* Sc2TaRu3 [No. 65]: r2SCAN interband ε2 averaged over 800–2500 nm 14
* Sc2MgTi [No. 123]: r2SCAN dNN(Sc–Ti) 3.02 Å, dNN(Sc–Mg) 3.23 Å